First-principles data

| crystal | symmetry | method | remark | Pugh's ratio B/G | longitudinal wave speed c_L [km s⁻¹] | shear-wave speed c_s [km s⁻¹] | v_m [km s⁻¹] | Debye temperature [K] | minimum lattice contribution to the thermal conductivity [W/m·K] | experiment |
|---|---|---|---|---|---|---|---|---|---|---|
| HfTiPt2 | Amm2 | DFT-r2SCAN | metallic, and in good metals electrons carry most of the heat | 3.12 | 4.27 | 2.03 | 2.28 | 261 | 0.69 | - |
| güggenite (Cu2MgO3) | - | DFT-r2SCAN | - | 1.69 | 6.01 | 3.46 | 3.84 | 531 | 1.6 | - |
| Ba2SeF2 | Fddd, orthorhombic | r2SCAN+rVV10 | - | 2.66 | 3.85 | 1.93 | 2.16 | 217 | 0.49 | - |
| Ca8As5Se | I-4, tetragonal | r2SCAN+rVV10 | metallic, and in good metals electrons carry most of the heat | 1.72 | 4.93 | 2.82 | 3.13 | 319 | 0.69 | - |
| Y2NiIrIn4 | Amm2, orthorhombic | DFT-r2SCAN | metallic, and in good metals electrons carry most of the heat | 2.39 | 4.17 | 2.16 | 2.42 | 260 | 0.62 | - |
| Np2Rh2In | P4/mbm, tetragonal | DFT-r2SCAN | metallic, and in good metals electrons carry most of the heat | 3.10 | 3.49 | 1.66 | 1.86 | 200 | 0.49 | - |
| Zn2Mn3O8 | Pmn21 | r2SCAN+U | - | 2.54 | 6.85 | 3.48 | 3.90 | 536 | 1.6 | - |
| LiAgV2O4F4 | P2/c, monoclinic | DFT-r2SCAN | - | 2.39 | 4.85 | 2.52 | 2.82 | 372 | 1.1 | - |
| Sr3Au4Si2 | C2/m, monoclinic | DFT-r2SCAN | metallic, and in good metals electrons carry most of the heat | 2.23 | 3.51 | 1.86 | 2.08 | 212 | 0.47 | - |
| As2S5 | Fdd2 | r2SCAN+rVV10 | - | 1.57 | 2.76 | 1.62 | 1.80 | 177 | 0.37 | As2S5 (amorphous): longitudinal speed of sound 2.22 km/s |
| IrSbS | Pca2_1, orthorhombic | DFT-r2SCAN | - | 1.57 | 5.26 | 3.09 | 3.42 | 384 | 0.90 | - |
| TaFe4Rh | F-43m | DFT-r2SCAN | metallic, and in good metals electrons carry most of the heat | 2.20 | 5.34 | 2.84 | 3.18 | 403 | 1.1 | - |